DFT results

We ran HSE06+SOC on electrons in the conduction band of monoclinic Ba2BrP7 [P2_1/m, no. 11] and found that its Seebeck coefficient at 600 K (doping 1e+18 per cm³) is -626 μV/K, its Seebeck coefficient at 600 K (doping 1e+19 per cm³) is -428 μV/K, its Seebeck coefficient at 600 K (doping 1e+20 per cm³) is -240 μV/K and its Seebeck coefficient at 600 K (doping 1e+21 per cm³) is -91 μV/K. We ran r2SCAN on tetragonal AuPd6Sb [P4/mmm, no. 123] and found that its shear modulus is 31.1 GPa, its Young's modulus is 87.9 GPa, its Poisson ratio is 0.41, its density is 12.5 g/cm³, its hydrostatic bulk modulus is 171 GPa and its universal anisotropy index is 4.8. When GePb4C4Sn [I-4] is calculated with r2SCAN, the shear modulus (Hill average) is 53.99 GPa, the Young's modulus (Hill average) is 133.4 GPa, the elastic constant C11 is 144.6 GPa, the elastic constant C12 is 47.59 GPa, the elastic constant C13 is 59.58 GPa and the elastic constant C33 is 134.3 GPa. When monoclinic Cd4KO12V3 [Cc, no. 9] is calculated with r2SCAN, the energy above hull is 0.0 meV/atom, the cohesive energy is 4.77 eV/atom and the density is 4.94 g/cm³. In the lab, Cd4KO12V3 (Cc) shows a density of 4.95 g/cm³ (distorted scheelite type, single crystal). When Au6In2Sn [C2/m] is calculated with r2SCAN, the interband ε2 (0.5 eV) is 86, the interband ε2 (0.75 eV) is 49, the interband ε2 (1 eV) is 30, the interband ε2 (1.25 eV) is 24, the interband ε2 (1.5 eV) is 19 and the interband ε2 (2 eV) is 18. We ran r2SCAN on tetragonal AlMg4Y5 [P4/mmm, no. 123] and found that its computed band gap is 0.00 eV. When the junction between sodium tantalate and yttrium scandate grown on SrTiO3(001) is calculated with a dielectric-dependent hybrid+SOC (remark: this method failed a lab check: barrier for electrons), the electron barrier from the first layer into the second is 2.67 eV. We ran HSE06 on a pair made of Mg substituting for Al and the Al vacancy in alpha-aluminium oxide (remark: Mg_Al–v_Al can rearrange into a lower defect; v_Al can rearrange into a lower defect) and found that its binding energy (positive if they attract) (Mg_Al(-1) + v_Al(0) → Mg_Al–v_Al(-1)) is 0.23 eV, its binding energy (positive if they attract) (Mg_Al(-1) + v_Al(-1) → Mg_Al–v_Al(-2)) is -0.06 eV and its binding energy (positive if they attract) (Mg_Al(-1) + v_Al(-2) → Mg_Al–v_Al(-3)) is -0.29 eV. When trigonal CTiV [P3m1, no. 156] ((3,3) superlattice) is calculated with TM (remark: doubtful: the cell isn't fully relaxed), the volume is 11.8 Å³ per atom. When triclinic CuGd3O6 [P-1, no. 2] is calculated with r²SCAN+U, the density is 7.84 g/cm³ and the energy above competing phases is 27 meV/atom. We ran r2SCAN on the (110) face of cubic Ru3Sn7 [Im-3m, no. 229] (outermost layer a half-occupied layer of Sn, subsurface Ru) and found that its surface energy is 1.14 J/m². When orthorhombic AgAsNa2 [Cmcm, no. 63] is calculated with r²SCAN+SOC (remark: The undoped crystal's own electrons and holes change the coefficient by 10 μV/K or more up to 10¹⁸ per cm³ at 900 K, and the second set's often at heavier doping and lower temperature too. Those values hang on the gap, and on giving electrons and holes the same relaxation time. r2SCAN usually makes a gap too narrow. HSE06 gives these bands a gap of 1.22 eV), the undoped conductivity over relaxation time (600 K) is 0.00051 ×10¹⁸ per Ω m s and the undoped conductivity over relaxation time (900 K) is 0.026 ×10¹⁸ per Ω m s.